{"formula": "Mg4NbO4S", "sg": "I4/m, tetragonal", "xc": "DFT (r2SCAN)", "unit cell volume (Z = 2) [Å³]": 226.8}
{"formula": "Ag5Al9Cu", "sg": "C2, monoclinic", "xc": "DFT (PBEsol)", "conventional cell volume (30 atoms) [Å³]": 474.4}
{"formula": "As2In5NP2", "sg": "R3m, rhombohedral", "xc": "DFT (PBE)", "unit cell volume (hexagonal axes) [Å³]": 764.8, "number of formula units Z": 3}
{"formula": "AsLu2O8P", "sg": "I-4m2, tetragonal", "xc": "DFT (PBEsol)", "volume of the unit cell (24 atoms) [Å³]": 290.0, "volume per atom [Å³]": 12.08}
{"formula": "manganotantalite (MnO6Ta2)", "xc": "r2SCAN+U", "volume of the conventional unit cell [Å³]": 425.9, "number of atoms in the cell": 36, "volume per atom [Å³]": 11.83}
{"formula": "Ga4AlP2As3", "sg": "Imm2", "xc": "GFN1-xTB (tight binding)", "volume of the unit cell [Å³]": 459.7, "number of formula units Z": 2}
{"formula": "Cu2Pt3", "sg": "P-3m1, trigonal", "xc": "DFT (r2SCAN)", "volume of the conventional unit cell [Å³]": 70.00, "number of atoms in the cell": 5, "volume per atom [Å³]": 14.00}
{"formula": "N5Nb2Ta", "sg": "Cmc21, orthorhombic", "xc": "DFT (PBEsol)", "volume of the conventional unit cell [Å³]": 405.2, "number of atoms in the cell": 32}
{"formula": "cubic F6Rb2Si", "xc": "DFT-LDA", "unit cell volume (36 atoms) [Å³]": 537.3}
{"formula": "BCa2GePd6", "sg": "R-3m, rhombohedral", "xc": "DFT (r2SCAN)", "unit cell volume (hexagonal axes, Z = 3) [Å³]": 528.0, "volume per atom [Å³]": 17.60}
{"formula": "AgCsSe2Zn", "sg": "I-4m2, tetragonal", "xc": "hybrid DFT (HSE06)", "cell volume V [Å³]": 277.2, "number of atoms in the cell": 10}
{"formula": "BaMnN3Ta", "sg": "Pnma, orthorhombic", "xc": "DFT (r2SCAN)", "unit cell volume [Å³]": 355.0, "number of atoms in the cell": 24}
{"formula": "InO3Y", "sg": "P63/mmc, hexagonal", "xc": "DFT (PBEsol)", "unit-cell volume (Z = 2) [Å³]": 140.0}
{"formula": "AgBiBa6N2", "sg": "P-6m2", "xc": "PET-OMAD-S (machine-learned potential)", "unit-cell volume (10 atoms) [Å³]": 335.7}
{"formula": "CuAl3", "sg": "Pm-3m", "xc": "DFT (PBE)", "unit cell volume [Å³]": 60.76, "number of atoms in the cell": 4, "volume per atom [Å³]": 15.19}
{"formula": "Fe8Pt6CoPd", "sg": "P-1", "xc": "DFT (r2SCAN)", "volume of the conventional unit cell (Z = 1) [Å³]": 218.3}